Computed values

BaAg2S2 in Pnma
functional: DFT (r2SCAN)
ΔE$_{hull}$: 24 meV atom⁻¹
cohesive energy per atom: 3.79 eV per atom
crystallographic density D$_x$: 5.90 g/cm³

LiAm2RuO6 in P21/c
functional: DFT (r2SCAN)
ΔE$_{hull}$: 25 meV atom⁻¹
cohesive energy per atom: 5.39 eV per atom
crystallographic density D$_x$: 9.78 g/cm³
energy of formation including the spin-orbit interaction: -2.481 eV per atom

TiSnO4 in I41md
functional: DFT (r2SCAN)
ΔE$_{hull}$: 49 meV atom⁻¹
cohesive energy per atom: 5.77 eV per atom
crystallographic density D$_x$: 5.66 g/cm³
energy of formation including the spin-orbit interaction: -2.545 eV per atom

Pb$_3$Ga$_2$Cl$_8$ in C2/m
functional: r2SCAN+rVV10
ΔE$_{hull}$: 147 meV atom⁻¹
cohesive energy per atom: 3.15 eV per atom
crystallographic density D$_x$: 4.23 g/cm³
energy of formation including the spin-orbit interaction: -1.085 eV per atom

NiCrO4 in Cmcm
functional: r2SCAN+U
ΔE$_{hull}$: 0.0 meV atom⁻¹
crystallographic density D$_x$: 4.19 g/cm³

Ba$_2$Mg$_2$As$_3$ in C2/m
functional: r2SCAN+rVV10
ΔE$_{hull}$: 8 meV atom⁻¹
cohesive energy per atom: 3.66 eV per atom
crystallographic density D$_x$: 4.58 g/cm³

Os2OCl8 in C2/m
functional: r2SCAN+rVV10
ΔE$_{hull}$: 25 meV atom⁻¹
cohesive energy per atom: 3.49 eV per atom
crystallographic density D$_x$: 4.15 g/cm³
energy of formation including the spin-orbit interaction: -0.717 eV per atom

Ca$_3$Rh$_2$(SeO$_3$)$_6$ in R$\bar{3}$c
functional: DFT (r2SCAN)
ΔE$_{hull}$: 0.0 meV atom⁻¹
cohesive energy per atom: 4.36 eV per atom
crystallographic density D$_x$: 4.41 g/cm³